First-principles data

Substitutional terbium on the zinc site (Tb_Zn) in wurtzite ZnSe (P63mc, No. 186) (in the growth that favours it most) was studied in r²SCAN with HSE06 band edges, where its ΔH_f (E_F = E_VBM + E_g/2) equals 1.07 eV. The nitrogen vacancy (V_N) in α-SrCN2 (site 4c at 0.42 0.25 0.32, in the growth that favours it most) was studied in r²SCAN with HSE06 band edges, where its ΔH_f (E_F = E_VBM + E_g/2) equals 0.28 eV. Within r²SCAN+rVV10 with HSE06 band edges, substitutional magnesium on the yttrium site (Mg_Y) in Ge1 Te4 Y4 (C2/m, No. 12) (site 4i at 0.41 0 0.09, in the growth that favours it most) (remark: further charges may be stable) is found to have a ΔH_f (E_F = E_VBM + E_g/2) of 1.05 eV. Within r²SCAN with HSE06 band edges, substitutional chlorine on the oxygen site (Cl_O) in B4 O7 Pb1 (Pmn21, No. 31) (site 2a at 0 0.76 0.39, in the growth that favours it most) (remark: further charges may be stable) is found to have a ΔH_f (E_F = E_VBM + E_g/2) of 3.02 eV. Substitutional chlorine on the oxygen site (Cl_O) in delta-SrSiO3 (site 2i at 0.13 0.6 0.06, in the growth that favours it most) was studied in r²SCAN with HSE06 band edges, where its ΔH_f (E_F = E_VBM + E_g/2) equals 1.22 eV. Within r²SCAN with HSE06 band edges, Tb on Na's site in KNaS (Pnma) (in the growth that favours it most) (remark: further charges may be stable) is found to have a ΔH_f (E_F = E_VBM + E_g/2) of -0.22 eV. Substitutional lanthanum on the calcium site (La_Ca) in Ca4 O19 P6 (P-1, No. 2) (site 2i at 0.19 0.01 0.63, in the growth that favours it most) was studied in r²SCAN with HSE06 band edges, where its ΔH_f (E_F = E_VBM + E_g/2) equals 0.58 eV. Within r²SCAN with HSE06 band edges, substitutional lanthanum on the calcium site (La_Ca) in Ca1 Ga2 O4 (Pna21, No. 33) (site 4a at 0.11 0.0 0, in the growth that favours it most) is found to have a ΔH_f (E_F = E_VBM + E_g/2) of -1.19 eV. Within r²SCAN with HSE06 band edges, substitutional nitrogen on the oxygen site (N_O) in Ba1 C2 Ca1 O6 (P21/m, No. 11) (site 4f at 0.35 0.54 0.11, in the growth that favours it most) is found to have a ΔH_f (E_F = E_VBM + E_g/2) of 1.95 eV. N on Te's site in Mg3Te2Se (Cc) (site 4a at 0.39 0.25 0.64, in the growth that favours it most) was studied in r²SCAN+rVV10 with HSE06 band edges (remark: further charges may be stable), where its ΔH_f (E_F = E_VBM + E_g/2) equals 1.52 eV. Within r²SCAN with HSE06 band edges, O vacancy in BaSrTi2O6 (I4mm) (site 4b at 0 0.5 0.01, in the growth that favours it most) (remark: further charges may be stable; By its imaginary polar vibration the perfect crystal would distort at 0 K, and these numbers are for the undistorted form) is found to have a ΔH_f (E_F = E_VBM + E_g/2) of -2.89 eV. La on Pd's site in LaPdSbO6 (P312) (in equilibrium with the phases into which the crystal would decompose) was studied in r²SCAN with HSE06 band edges (remark: further charges may be stable), where its ΔH_f (E_F = E_VBM + E_g/2) equals 2.38 eV. Within r²SCAN with HSE06 band edges, substitutional tin on the antimony site (Sn_Sb) in half-Heusler YNiSb (in the growth that favours it most) is found to have a ΔH_f (E_F = E_VBM + E_g/2) of -0.15 eV. Within r²SCAN with HSE06 band edges, an interstitial hydrogen atom (H_i) in tetragonal GeO2 (in the growth that favours it most) is found to have a ΔH_f (E_F = E_VBM + E_g/2) of 0.46 eV. Substitutional nitrogen on the oxygen site (N_O) in inverse spinel MgGa2O4 (Imma, No. 74) (site 8i at 0.24 0.25 0.0, in the growth that favours it most) was studied in r²SCAN with HSE06 band edges, where its ΔH_f (E_F = E_VBM + E_g/2) equals 2.52 eV. Within r²SCAN with HSE06 band edges, substitutional fluorine on the sulfur site (F_S) in Be1 Cd3 S4 (P-43m, No. 215) (in the growth that favours it most) is found to have a ΔH_f (E_F = E_VBM + E_g/2) of 1.18 eV. O on Se's site in ullmannite-type IrSbSe (P213) (in the growth that favours it most) was studied in r²SCAN with HSE06 band edges, where its ΔH_f (E_F = E_VBM + E_g/2) equals 1.59 eV. Within r²SCAN with HSE06 band edges, O vacancy in Sr4RhTaO8 (Cmmm) (site 4i at 0 0.16 0, in the growth that favours it most) (remark: further charges may be stable) is found to have a ΔH_f (E_F = E_VBM + E_g/2) of 2.10 eV. An interstitial lithium atom (Li_i) in wurtzite BeTe (P63mc, No. 186) (in the growth that favours it most) was studied in r²SCAN with HSE06 band edges, where its ΔH_f (E_F = E_VBM + E_g/2) equals 1.53 eV. Within r²SCAN with HSE06 band edges, substitutional aluminum on the zinc site (Al_Zn) in Cd1 Ge2 P4 Zn1 (I-4, No. 82) (in the growth that favours it most) (remark: further charges may be stable) is found to have a ΔH_f (E_F = E_VBM + E_g/2) of 0.23 eV. Within r²SCAN with HSE06 band edges, Si on S's site in tetragonal SiS2 (I-42d) (in the growth that favours it most) (remark: further charges may be stable) is found to have a ΔH_f (E_F = E_VBM + E_g/2) of 2.64 eV. Interstitial H in RuAsTe (P21/c) (in the growth that favours it most) was studied in r²SCAN with HSE06 band edges, where its ΔH_f (E_F = E_VBM + E_g/2) equals 1.48 eV. Within r²SCAN with HSE06 band edges, substitutional chlorine on the oxygen site (Cl_O) in double perovskite NaCa2IO6 (site 4e at 0.26 0.73 0.43, in equilibrium with the phases into which the crystal would decompose) is found to have a ΔH_f (E_F = E_VBM + E_g/2) of 3.05 eV. Interstitial F in RbNa2TmF6 (R3) (in the growth that favours it most) was studied in r²SCAN with HSE06 band edges, where its ΔH_f (E_F = E_VBM + E_g/2) equals -0.84 eV.